DFT results

compound	space group	theory	result
orthorhombic MgZr$_{2}$In$_{5}$	Pbam	r2SCAN	size of the Zr NMR quadrupolar coupling C$_{Q}$ 2.08 MHz; highest Zr NQR frequency 0.551 MHz
monoclinic C$_{6}$H$_{6}$ClN (chloroaniline)	P2$_{1}$/c	r2SCAN+rVV10	size of the Cl NMR quadrupolar coupling C$_{Q}$ 68.2 MHz; highest Cl NQR frequency 34.1 MHz
tetragonal MgTiRhIn	P4mm	r2SCAN	size of the Ti NMR quadrupolar coupling C$_{Q}$ 14.8 MHz; highest Ti NQR frequency 3.16 MHz; zz component of the Rh electric-field-gradient tensor in its principal axis system -0.57 ×10²¹ V/m²; electric field gradient asymmetry η at the rhodium nucleus 0.00; zz component of the In electric-field-gradient tensor in its principal axis system -0.32 ×10²¹ V/m²; electric field gradient asymmetry η at the indium nucleus 0.00
orthorhombic RbZnPuTe$_{3}$	Cmcm	r2SCAN+rVV10	size of the Zn NMR quadrupolar coupling C$_{Q}$ 9.22 MHz; highest Zn NQR frequency 2.66 MHz
monoclinic SrHfGeO$_{5}$	C2/c	r2SCAN	size of the Hf NMR quadrupolar coupling C$_{Q}$ 3191 MHz; highest Hf NQR frequency 679 MHz; zz component of the Ge electric-field-gradient tensor in its principal axis system 2.03 ×10²¹ V/m²; electric field gradient asymmetry η at the germanium nucleus 0.81; size of the Ge NMR quadrupolar coupling C$_{Q}$ 9.61 MHz; highest Ge NQR frequency 1.51 MHz
MoNi9Ge2	P4/mmm	r2SCAN	size of the Ge NMR quadrupolar coupling C$_{Q}$ 4.04 MHz; highest Ge NQR frequency 0.674 MHz
monoclinic SrNiUS$_{4}$	P2$_{1}$/m	r2SCAN	size of the Ni NMR quadrupolar coupling C$_{Q}$ 29.1 MHz; highest Ni NQR frequency 14.7 MHz
Cs3Re2OCl10	I4/mmm	r2SCAN+rVV10	size of the O NMR quadrupolar coupling C$_{Q}$ 2.65 MHz; highest O NQR frequency 0.791 MHz
SmRuGe	P4/nmm	r2SCAN	size of the Ge NMR quadrupolar coupling C$_{Q}$ 5.74 MHz; highest Ge NQR frequency 0.957 MHz
monoclinic Hf$_{2}$ZrTi$_{3}$N$_{6}$	C2/m	r2SCAN	size of the Zr NMR quadrupolar coupling C$_{Q}$ 0.558 MHz; highest Zr NQR frequency 0.156 MHz
trigonal CaMgAu$_{2}$Zn$_{2}$	P$\bar{3}$m1	r2SCAN	size of the Mg NMR quadrupolar coupling C$_{Q}$ 1.91 MHz; highest Mg NQR frequency 0.574 MHz; zz component of the Zn electric-field-gradient tensor in its principal axis system 6.93 ×10²¹ V/m²; electric field gradient asymmetry η at the zinc nucleus 0.00; size of the Zn NMR quadrupolar coupling C$_{Q}$ 20.4 MHz; highest Zn NQR frequency 6.13 MHz
trigonal MnPdCl$_{6}$	P$\bar{3}$1m	r2SCAN+U+rVV10	size of the Cl NMR quadrupolar coupling C$_{Q}$ 51.1 MHz; highest Cl NQR frequency 26.3 MHz
tetragonal HfTi$_{2}$Al$_{2}$	P4/mbm	r2SCAN	size of the Ti NMR quadrupolar coupling C$_{Q}$ 25.5 MHz; highest Ti NQR frequency 5.42 MHz; zz component of the Al electric-field-gradient tensor in its principal axis system 2.27 ×10²¹ V/m²; electric field gradient asymmetry η at the aluminum nucleus 0.04; size of the Al NMR quadrupolar coupling C$_{Q}$ 8.03 MHz; highest Al NQR frequency 2.41 MHz
tetragonal Ta$_{4}$GeSi	P4/mcc	r2SCAN	size of the Ge NMR quadrupolar coupling C$_{Q}$ 57.1 MHz; highest Ge NQR frequency 9.52 MHz; zz component of the Si electric-field-gradient tensor in its principal axis system 4.25 ×10²¹ V/m²; electric field gradient asymmetry η at the silicon nucleus 0.00
Ba8Y4CuW3O24	I4/mmm	r2SCAN+U	size of the Cu NMR quadrupolar coupling C$_{Q}$ 116 MHz; highest Cu NQR frequency 58.0 MHz
trigonal ZrAu$_{6}$Al$_{2}$	P$\bar{3}$m1	r2SCAN	size of the Al NMR quadrupolar coupling C$_{Q}$ 5.74 MHz; highest Al NQR frequency 1.72 MHz